Crystal & Symmetry & System & Theory & Total magnetic moment change ΔM upon vacancy formation [μ_B] \\
\hline
SrSnTe2 & P-3m1 & neutral point defect V_Sr & DFT (r2SCAN) & 0.00 \\
thallium bismuth selenide (TlBiSe2) & R-3m & neutral point defect V_Se & DFT (r2SCAN) & 0.00 \\
potassium ferrite (KFeO2) & Immm & neutral point defect V_O & r2SCAN+U & 0.00 \\
CsIr2O6 & Fd-3m & neutral O vacancy & DFT (r2SCAN) & 0.00 \\
MgMnW3N5 & R3m & neutral point defect V_N & DFT (r2SCAN) & 0.03 \\
KHf2N3 & P-3m1 & neutral point defect V_N & DFT (r2SCAN) & 0.00 \\
ilmenite cadmium titanate & - & neutral point defect V_Cd & DFT (r2SCAN) & 0.00 \\
double perovskite La2NiTiO6 & - & neutral point defect V_Ti & r2SCAN+U & 0.00 \\